Simulation summary

Within vdW-DF-cx, La2Ir2Ni in No. 71 is found to have a density of states within about 0.2 eV of the Fermi level of 0.508 states/eV per atom.
In experiments on SiSeS (phase not stated), the density is 2.67 g/cm³ (orthorhombic, shock-synthesised, X-ray density). Within r2SCAN+rVV10, SiSeS in No. 14 is found to have a shear modulus of 9.4 GPa, a Young's modulus of 23.9 GPa, a Poisson ratio of 0.27, a density of 3.08 g/cm³, a hydrostatic bulk modulus of 15.4 GPa and a universal anisotropy index of 7.1.